Calculated properties

## monoclinic Cu2MgSiTeSe3 in Cm, No. 8, tellurium monovacancy, in the growth that favours it most
r2SCAN with HSE06 band edges results
remark: further charges may be stable
formation energy with Fermi level in mid gap: 2.22 eV

## V3O7 in I4/mmm
r²SCAN results
density: 3.80 g/cm³
energy above competing phases: 5 meV/atom
cohesive energy: 5.92 eV/atom
states at Fermi level: 0.11 per eV per atom
expt.: V3O7 (C2/c): density = 3.46 g/cm³ (single crystal, macroscopic density)

## (100) monoclinic C4H10N2O10Zn surface in C2/c, No. 15, terminated by O over 2 H, from the bulk band edges
r2SCAN+rVV10 results
surface ionization energy: 7.34 eV

## In2Ga3N2Sb3 in R3m
LDA results
density of states within about 0.2 eV of the Fermi level: 0.216 states/eV per atom